First-principles data

Q: What does r2SCAN give for NaMgF3 (Pnma)?
A: The unit-cell volume (20 atoms) is 222.3 Å³.

Q: What does LDA give for niobium oxide diiodide (C2, No. 5) (remark: doubtful)?
A: The unit-cell volume (16 atoms) is 412.8 Å³.

Task: estimate the r2SCAN result for MnTaSb₂ (P-3m1, No. 164).
Answer: unit-cell volume 87.28 Å³, number of formula units Z 1 and volume per atom 21.82 Å³

Task: estimate the PET-OMat-S (machine-learned potential) result for L21 AlFeCo₂.
Answer: unit-cell volume (Z = 4) 184.4 Å³

Task: estimate the MACE-MPA-0 (machine-learned potential) result for TiSnPb₂O₆ (R3m, No. 160).
Answer: unit-cell volume (hexagonal axes, Z = 3) 405.9 Å³

Task: estimate the GFN1-xTB (tight binding) result for PbSi3C4 (R3m).
Answer: unit-cell volume (hexagonal axes) 326.9 Å³ and number of atoms in the cell 24

Task: estimate the r2SCAN+rVV10 result for Y4ScSb5 (I4/m).
Answer: unit-cell volume (Z = 2) 574.2 Å³

Q: What does r2SCAN give for Ir₃Ca₂O₈ (R-3m, No. 166)?
A: The unit-cell volume (hexagonal axes) is 508.2 Å³, the number of formula units Z is 3 and the volume per atom is 13.03 Å³.

Q: What does r2SCAN+rVV10 give for CuYTe₂ (I-42d, No. 122)?
A: The unit-cell volume is 522.1 Å³, the number of formula units Z is 4 and the volume per atom is 32.63 Å³.

Task: estimate the HSE06 result for NdCd₃ (Fm-3m, No. 225) (remark: not the ground state).
Answer: unit-cell volume (Z = 4) 406.2 Å³

Q: What does rev-vdW-DF2 give for Ag₃Ru₃MoTa (P-6m2, No. 187)?
A: The unit-cell volume is 122.4 Å³ and the number of atoms in the cell is 8.

Task: estimate the r2SCAN result for V₅B₆ (Amm2, No. 38).
Answer: unit-cell volume 189.6 Å³ and number of atoms in the cell 22

Q: What does GAM give for YAu2Si2 (I4/mmm)?
A: The unit-cell volume is 180.2 Å³ and the number of atoms in the cell is 10.

Q: What does HSE06+D3(BJ) give for HfW2S6 (P-31m)?
A: The unit-cell volume (Z = 1) is 158.7 Å³.

Q: What does r2SCAN give for Co₆Rh₃NiRu₄ (Pm, No. 6) (remark: doubtful)?
A: The unit-cell volume (14 atoms) is 175.2 Å³.

Q: What does r2SCAN+D3(BJ) give for Rb₄CsBr₅ (I4/mmm, No. 139)?
A: The unit-cell volume is 841.5 Å³ and the number of formula units Z is 2.

Task: estimate the r2SCAN result for YDyF₆ (P321, No. 150).
Answer: unit-cell volume (24 atoms) 273.8 Å³

Task: estimate the HSEsol result for CuIn15Te8S16 (Cm).
Answer: unit-cell volume 2484 Å³ and number of formula units Z 2

Q: What does PBE+D3(BJ) give for ReMo₂NbS₈ (Imm2, No. 44)?
A: The unit-cell volume is 418.5 Å³ and the number of atoms in the cell is 24.

Q: What does r2SCAN give for CaFe2O4-type Er₂BaO₄?
A: The unit-cell volume is 423.1 Å³ and the number of atoms in the cell is 28.

Q: What does MACE-MPA-0 (machine-learned potential) give for CdHgZnSe3 (P3m1)?
A: The unit-cell volume (Z = 1) is 169.2 Å³.

Task: estimate the r2SCAN result for In3AlO6 (Cm).
Answer: unit-cell volume (20 atoms) 242.2 Å³

Q: What does optB88-vdW give for CdLuCsSe₃ (Cmcm, No. 63)?
A: The unit-cell volume (24 atoms) is 746.7 Å³.

Task: estimate the CHGNet 0.3.0 (machine-learned potential) result for LaSO (Cmce).
Answer: unit-cell volume 469.3 Å³, number of atoms in the cell 24 and volume per atom 19.55 Å³